| formula | symmetry | theory | atomic volume [Å^3/atom] |
|---|---|---|---|
| Pt5InP | P4/mmm | OFR2 | 16 |